DFT results

DFT-r2SCAN predicts that Ba$_{2}$GaRuO$_{6}$ (space group No. 225) has a unit cell volume of 508.8 Å³ and a number of atoms in the cell of 40.
DFT-PBEsol gives Pt$_{2}$Cu$_{3}$ (space group No. 164) a unit cell volume (5 atoms) of 73.90 Å³.